DFT results

- TiW2N3 (No. 155): r2SCAN unit cell volume (hexagonal axes, 18 atoms) 178.0 Å³
- Mo2VSi2 (No. 127): PBEsol unit cell volume 137.6 Å³, number of atoms in the cell 10
- ScFeSi (No. 139): PBEsol unit cell volume 181.4 Å³, number of formula units Z 4
- Ga5AsSb4 (No. 119): PBEsol unit cell volume 546.9 Å³, number of formula units Z 2, volume per atom 27.34 Å³
- LuNiSi3 (No. 65): LAK unit cell volume (20 atoms) 317.2 Å³
- Cs4HgP2 (R-3m): vdW-DF-cx unit cell volume (hexagonal axes) 860.7 Å³, number of atoms in the cell 21
- Pt2Ga3 (No. 164): CHGNet 0.3.0 (machine-learned potential) unit cell volume 85.92 Å³, number of atoms in the cell 5, volume per atom 17.18 Å³
- CdMg (Pm-3m): SCAN unit cell volume (2 atoms) 40.62 Å³